DFT results

| Crystal | Theory | Remark | Elastic constant (C11) [GPa] | Elastic constant (C12) [GPa] | Elastic constant (C13) [GPa] | Elastic constant (C33) [GPa] | Elastic constant (C44) [GPa] | Elastic constant (C66) [GPa] |
|---|---|---|---|---|---|---|---|---|
| scheelite YNbO4 | r2SCAN | elastically unstable | 262 | 129 | 71.3 | 219 | 38.4 | 6.1 |